First-principles data

r2SCAN meta-GGA run on Sr3Pd2Sn7 (Cmmm) finished: worst-axis ρ_0λ = 37.8 ×10⁻¹⁶ Ω m²
PET-OMat-S (machine-learned potential) run on Ti2NbVSi4 (Pmmm) finished: atomic volume = 14.6 Å³ per atom
r2SCAN+rVV10 run on C13H16Br2Zr (P-1) finished: average net Bader charge per Zr atom = 2.08 e, average net Bader charge per C atom = -0.13 e, average net Bader charge per H atom = 0.06 e, average net Bader charge per Br atom = -0.64 e
r2SCAN+rVV10 run on glassy 37.9Al2O3·62.1SiO2 (remark: a learned potential made the glass) finished: average BEC of Al = 2.72 e, average BEC of O = -1.70 e, average BEC of Si = 3.18 e
r2SCAN+U run on barium iron oxide (Ba2Fe3O8) (P-1, no. 2), calculated at 600 K finished: frequency below which phonons contribute 50% of κ_L in 100 nm grains = 59 1/cm, frequency below which phonons contribute 90% of κ_L in 100 nm grains = 461 1/cm
OFR2 run on marcasite-type FeSe2 (Pnnm, no. 58) finished: second-order elastic constant C33 = 255 GPa, second-order elastic constant C44 = 77.0 GPa, second-order elastic constant C66 = 122 GPa
r2SCAN meta-GGA run on B2 K3 La1 O6 (Pnnm, no. 58) finished: closest B–O contact distance = 1.38 angstrom, closest La–O contact distance = 2.39 angstrom, closest K–O contact distance = 2.74 angstrom
r2SCAN meta-GGA run on strontium palladium copper antimonide (Sr2PdCu4Sb3) (P-4m2, no. 115) finished: ρ = 7.12 g/cm3, B = 74.6 GPa
rev-vdW-DF2 run on Al2 Mg2 Se3 Te2 (P-3m1, no. 164) finished: frequency of the lowest Γ-point optical mode (negative values denote imaginary frequencies) = 30.07 1/cm
r2SCAN meta-GGA run on B3 Ba4 K1 O9 (Ama2, no. 40) finished: heat of formation = -2.92 eV atom⁻¹
r2SCAN meta-GGA run on iridium silicide (Ir2Si) (Pnma, no. 62), (001)-oriented surface, outermost layer Ir, subsurface Si finished: electron work function = 5.05 eV
r2SCAN meta-GGA run on silver platinum fluoride (Ag3PtF7) (Cm, no. 8) finished: frequency of the most intense Raman mode = 568 1/cm, percent of the area under the Raman spectrum due to the strongest band = 20, scattering efficiency of the strongest Raman-active phonon = 1400 ×10⁻⁹ per cm per sr, Raman efficiency (total) = 6900 ×10⁻⁹ per cm per sr, Tr(ε_∞)/3 = 3.66
r2SCAN meta-GGA run on CuZnGa3 intermetallic (C2/m, no. 12) finished: ε_2^inter(0.5 eV) = 126, ε_2^inter(0.75 eV) = 80, ε_2^inter(1 eV) = 58, ε_2^inter(1.25 eV) = 39, ε_2^inter(1.5 eV) = 31, ε_2^inter(2 eV) = 23
HSE06 hybrid DFT run on barium thulium silver sulfide (Ba2TmAg5S6) (C2/m, no. 12) (remark: 4f levels left out) finished: calculated electronic band gap = 2.28 eV
r2SCAN meta-GGA run on SrReO2N (Pmma) finished: ε_2^inter(3 eV) = 2.9, ε_2^inter(5 eV) = 6.7
DFT (PBEsol) run on Zn6InSn intermetallic (P-6m2, no. 187) finished: atomic volume = 17.4 Å³ per atom